Crystal, Space group, System, Theory, Remark, Charge-state +3 formation energy (EF at the VB maximum) [eV], Charge-state +2 formation energy (EF at the VB maximum) [eV], Charge-state +1 formation energy (EF at the VB maximum) [eV], Charge-state 0 formation energy (EF at the VB maximum) [eV], Charge-state -1 formation energy (EF at the VB maximum) [eV]
Ca4TiN4, P-1, "N vacancy, site 2i at 0.03 0.29 0.89, in the growth that favours it most", r2SCAN with HSE06 band edges, further charges may be stable, -2.90, -1.99, -1.10, 1.20, 4.28